At the HSE06 hybrid DFT level, Ba4HfTi3O12 (I4mm) shows a total magnetic moment of 0.00 μB/formula unit. At the r2SCAN+U level, PbCdV2O8 (C2/m) shows a total magnetic moment of 0.00 μB/formula unit. According to r2SCAN meta-GGA, CaCu5Sb (P2_1/m) has a total magnetic moment of 0.00 μB/formula unit. According to HSEsol, Sr3Al2As4 (Pnma) has a total magnetic moment of 0.00 μB/formula unit.